Computed values

Cmcm TiSi2(021) on Pnma HfSi(110) by r²SCAN+rVV10 => work of interfacial separation 2.70 J/m^2, shortest film–substrate distance 2.30 angstrom, contact potential difference (CPD) 0.84 eV
TiSi2 (010) [Fddd]/orthorhombic Ag2SO4 (111) stack by r²SCAN+rVV10 (remark: this method failed a lab check: work of separation) => work of interfacial separation 1.52 J/m^2
I-42d AgInSe2(101) on I-42d ZnSnAs2(101), fit 2 by r²SCAN+rVV10 => work of separation (WoS) 0.70 J/m^2, shortest cross-interface distance d_min 2.46 angstrom
CsCl-type YbIn (100)/cubic HfRu (100) stack by r²SCAN+rVV10 => work of interfacial separation 3.59 J/m^2, shortest film–substrate distance 2.72 angstrom, contact potential difference (CPD) 0.130 eV
cubic GaSb (110)/cubic BaF2 (110) stack by r²SCAN+rVV10 => work of interfacial separation 0.556 J/m^2, shortest film–substrate distance 1.99 angstrom, interface dipole Δ 2.57 eV
Pt(001) on ZnO(10−10) (wurtzite structure) by r²SCAN+rVV10 (remark: this method failed a lab check: a work of adhesion's change between two substrates) => work of separation (WoS) 2.04 J/m^2, W_adh (upper limit 2 × metal surface energy) 2.04 J/m^2, contact angle (CA) 101 degrees
tetragonal CuAlSe2 (101)/hexagonal MoS2 (0001) stack by r²SCAN+rVV10 => work of interfacial separation 0.23 J/m^2, shortest film–substrate distance 2.27 angstrom, interface dipole Δ 0.31 eV
tetragonal HgCdTe2 (001) [zincblende (100)]/hexagonal CdS (10-10) stack by r²SCAN+rVV10 => work of interfacial separation 0.36 J/m^2, shortest film–substrate distance 2.69 angstrom, interface dipole Δ -0.74 eV
tetragonal SnO (001)/cubic SrTiO3 (100) stack by r²SCAN+rVV10 => work of interfacial separation 0.579 J/m^2, shortest film–substrate distance 3.03 angstrom, interface dipole Δ -1.05 eV
rhombohedral TlBiS2 (0001)/rhombohedral GeSb2Te4 (0001) stack by r²SCAN+rVV10 => work of interfacial separation 0.268 J/m^2, shortest film–substrate distance 3.48 angstrom, interface dipole Δ -0.117 eV
I-4 BAsO4(100) on F-43m GaAs(110) by r²SCAN+rVV10 => work of interfacial separation 0.416 J/m^2, shortest film–substrate distance 1.80 angstrom, interface dipole Δ 1.94 eV
NiAl (110)–BaF2 (111) (fluorite structure) interface by r²SCAN+rVV10 (remark: this method failed a lab check: a work of adhesion's change between two substrates) => work of separation (WoS) 0.77 J/m^2, W_adh (upper limit 2 × metal surface energy) 0.77 J/m^2, contact angle (CA) 128 degrees
orthorhombic W2C (010)/orthorhombic Si2N2O (110) stack by r²SCAN+rVV10 (remark: this method failed a lab check: work of separation) => work of interfacial separation 3.24 J/m^2
P21/c As2Se3(010) on R-3c Ba3W2O9(01-12) by r²SCAN+rVV10 => work of interfacial separation 0.35 J/m^2, shortest film–substrate distance 2.74 angstrom, interface dipole Δ -0.16 eV
tetragonal Sr3SiO5 (101)/cubic SrSe (100) stack by r²SCAN+rVV10 => work of interfacial separation 0.82 J/m^2, shortest film–substrate distance 2.35 angstrom, interface dipole Δ -0.28 eV
bcc K (110)/CrB-type TaB (010) stack by r²SCAN+rVV10 => work of interfacial separation 0.923 J/m^2, shortest film–substrate distance 3.07 angstrom, contact potential difference (CPD) -2.51 eV
monoclinic Ba3P14 (010)/cubic NaF (100) stack by r²SCAN+rVV10 => work of interfacial separation 0.232 J/m^2, shortest film–substrate distance 2.59 angstrom, interface dipole Δ 1.43 eV
cubic YSe (100)/MAX-phase Ti2GaN (0001) stack by r²SCAN+rVV10 => work of interfacial separation 2.18 J/m^2, shortest film–substrate distance 2.63 angstrom, contact potential difference (CPD) -2.10 eV
tetragonal Pb2ZrTiO6 (110) [perovskite (100)]/orthorhombic SrZrO3 (010) stack by r²SCAN+rVV10 => work of interfacial separation 2.90 J/m^2, shortest film–substrate distance 1.92 angstrom, interface dipole Δ 1.59 eV
rhombohedral Ba3Nb2O8 (0001)/trigonal La2O3 (0001) stack by r²SCAN+rVV10 => work of interfacial separation 0.714 J/m^2, shortest film–substrate distance 2.45 angstrom, interface dipole Δ -1.86 eV
hexagonal CdSe (10-10)/orthorhombic SrV2O6 (100) stack by r²SCAN+rVV10 => work of interfacial separation 0.20 J/m^2, shortest film–substrate distance 2.58 angstrom, interface dipole Δ -0.43 eV
C15 NdPt2 (100)/cubic TiN (100) stack by r²SCAN+rVV10 => work of interfacial separation 1.73 J/m^2, shortest film–substrate distance 2.16 angstrom, contact potential difference (CPD) 1.51 eV
Pbam PbZrO3(001) on I-42d CuAlTe2(001) by r²SCAN+rVV10 => work of interfacial separation 0.36 J/m^2, shortest film–substrate distance 2.76 angstrom, interface dipole Δ -0.34 eV
hexagonal Nb4AlC3 (0001)/cubic SiGe (110) stack by r²SCAN+rVV10 (remark: this method failed a lab check: work of separation) => work of interfacial separation 3.68 J/m^2